Al4Ni11Cu (space group Pm-3m) was studied in EAM (force field), where its cell volume V equals 198.4 Å³, its number of formula units Z equals 1 and its volume per atom equals 12.40 Å³.
Within vdW-DF-C09, CdI2-type HfS2 is found to have a cell volume V of 64.32 Å³ and a number of formula units Z of 1.
rock-salt SnS was studied in SevenNet-l3i5 (machine-learned potential), where its cell volume V equals 199.7 Å³, its number of atoms in the cell equals 8 and its volume per atom equals 24.96 Å³.
Within r2SCAN+rVV10, AsS2 (space group P-3m1) is found to have a cell volume V of 60.11 Å³, a number of formula units Z of 1 and a volume per atom of 20.04 Å³.
Within r2SCAN, Pd3Rh3V2 (space group Pmmm) is found to have a cell volume V (8 atoms) of 111.9 Å³.
HfFe4N5 (space group P3m1) was studied in r2SCAN, where its cell volume V (10 atoms) equals 112.9 Å³.
Hf2Ru5GaB2 (space group P4/mbm) was studied in r2SCAN, where its cell volume V (20 atoms) equals 263.6 Å³.
Within LDA, CdNi3 (space group Pmm2) is found to have a cell volume V of 47.91 Å³ and a number of formula units Z of 1.
Within SevenNet-l3i5 (machine-learned potential), RbBiF6 (space group R-3) is found to have a cell volume V (hexagonal axes) of 450.2 Å³ and a number of formula units Z of 3.
CaInAlO4 (space group R3m) was studied in PBEsol, where its cell volume V (hexagonal axes) equals 262.4 Å³ and its number of formula units Z equals 3.
VTi4CN4 (space group R3m) was studied in SevenNet-l3i5 (machine-learned potential), where its cell volume V (hexagonal axes, 30 atoms) equals 286.7 Å³.
Au2RuY3 (space group P4/mmm) was studied in r2SCAN, where its cell volume V (6 atoms) equals 131.1 Å³ and its volume per atom equals 21.85 Å³.
Within rVV10, SnHfSSe3 (space group Cm) (remark: doubtful: it relaxed to a cell whose proportions differ from the given one's by over 8%) is found to have a cell volume V (12 atoms) of 309.7 Å³ and a volume per atom of 25.81 Å³.
Within rigid-ion Morse (force field), Ni2GeO4 (space group Fd-3m) is found to have a cell volume V of 567.5 Å³ and a number of formula units Z of 8.
Within r2SCAN+SOC, ordered BaHf0.5Ti0.5RhP2 (space group C222) is found to have a cell volume V of 429.5 Å³, a number of atoms in the cell of 20 and a volume per atom of 21.48 Å³.
Within r2SCAN+D3(BJ), GaCuBr4 (space group P2/m) is found to have a cell volume V (Z = 1) of 148.0 Å³.
Bi3Sr9N2 (space group P-3m1) was studied in r2SCAN+rVV10, where its cell volume V (14 atoms) equals 437.5 Å³ and its volume per atom equals 31.25 Å³.
AlMoTi (space group P63/mmc) was studied in LDA, where its cell volume V equals 89.32 Å³ and its number of formula units Z equals 2.
Bi2PbS4 (space group Cmcm) was studied in PBEsol, where its cell volume V (28 atoms) equals 711.8 Å³.
Within MACE-MPA-0 (machine-learned potential), ScIrSi3 (space group I4mm) is found to have a cell volume V of 162.4 Å³, a number of formula units Z of 2 and a volume per atom of 16.24 Å³.
Within MACE-MPA-0 (machine-learned potential), In3PtPd2Zr3 (space group P-62m) is found to have a cell volume V (Z = 1) of 179.0 Å³.
InAl3O6 (space group Cm) was studied in MACE-MPA-0 (machine-learned potential), where its cell volume V equals 217.6 Å³ and its number of formula units Z equals 2.
Within SevenNet-0 (machine-learned potential), CuPt2Mo2 (space group I4mm) is found to have a cell volume V of 147.9 Å³, a number of atoms in the cell of 10 and a volume per atom of 14.79 Å³.
Sr4SbBiO (space group I4mm) was studied in r2SCAN, where its cell volume V equals 440.5 Å³ and its number of atoms in the cell equals 14.
Al7GaAs8 (space group Pm) was studied in PBE+D4, where its cell volume V equals 366.7 Å³ and its number of formula units Z equals 1.
orthorhombic NiYO3 perovskite was studied in r2SCAN, where its cell volume V equals 210.0 Å³, its number of formula units Z equals 4 and its volume per atom equals 10.50 Å³.
Within r2SCAN, Pd2Eu3 (space group R-3) is found to have a cell volume V (hexagonal axes) of 1243 Å³, a number of formula units Z of 9 and a volume per atom of 27.63 Å³.
Pt2HgCd (space group P4/mmm) was studied in r2SCAN, where its cell volume V (4 atoms) equals 69.12 Å³.
Within r2SCAN+SOC, Al2InNP2 (space group Cm) is found to have a cell volume V (Z = 2) of 216.0 Å³.
Within LDA, TiCu2Al (space group Fm-3m) is found to have a cell volume V of 204.6 Å³ and a number of atoms in the cell of 16.
W2NbHfC3 (space group R3m) was studied in PBE, where its cell volume V (hexagonal axes, 21 atoms) equals 259.0 Å³.
ZnCuPdSr (space group R3m) was studied in PET-OMAD-S (machine-learned potential), where its cell volume V (hexagonal axes, 12 atoms) equals 250.6 Å³ and its volume per atom equals 20.88 Å³.